First-principles data

* KLa2CuMo4O16 [P1]: HSE06 computed fundamental gap including spin–orbit effects 2.78 eV
* (Y0.625Lu0.375)2O3 [Ia-3], random alloy: HSE06 computed fundamental gap including spin–orbit effects 5.37 eV, computed direct band gap 5.56 eV, computed bowing parameter b of the energy gap 0.14 eV, SOC-corrected bandgap bowing parameter 0.55 eV
* Sb1 Ti6 Zn1 [Pm-3]: r²SCAN computed fundamental gap including spin–orbit effects 0.00 eV
* Ni5 Pt3 [P4/mmm]: r²SCAN computed fundamental gap including spin–orbit effects 0.00 eV
* Au1 Ce1 Ge1 [P63/mmc]: r²SCAN computed fundamental gap including spin–orbit effects 0.00 eV
* F1 N1 Zr1 [P21/c], temperature: 600, carriers: holes, doping: 19: r²SCAN's bands with HSE06's correction to the gap (with spin-orbit coupling) computed fundamental gap including spin–orbit effects 3.29 eV
* Cu1 Li11 Na4 O32 Si8 Sr8 [I-4]: HSE06 computed fundamental gap including spin–orbit effects 4.07 eV
* In6 Sn5 Sr3 [Pmmn]: r²SCAN computed fundamental gap including spin–orbit effects 0.00 eV
* Ir1 Mo1 O6 [P21/c]: r²SCAN computed fundamental gap including spin–orbit effects 0.00 eV
* Mo2 Si6 Ta1 [C222]: r²SCAN computed fundamental gap including spin–orbit effects 0.00 eV
* Ba3TaAs4 [Pnma]: r²SCAN+rVV10 computed fundamental gap including spin–orbit effects 0.00 eV
* Li2CdSn [F-43m]: HSE06 computed fundamental gap including spin–orbit effects 0.00 eV